DFT results

We ran rigid-ion Morse (force field) on MgZnSi2O6 (Cm) and found that its unit cell volume (20 atoms) is 200.8 Å³.
We ran HSE06 on Cu$_3$Zn$_5$Au$_3$ (Cm) and found that its unit-cell volume (22 atoms) is 319.9 Å³ and its volume per atom is 14.54 Å³.
When TaTiN$_2$ (R$\bar{3}$m) is calculated with r2SCAN, the unit cell volume (hexagonal axes) is 120.8 Å³ and the number of formula units Z is 3.
We ran SevenNet-0 (machine-learned potential) on VTiO$_4$ (I$\bar{4}$m2) and found that its volume of the unit cell (Z = 2) is 139.1 Å³.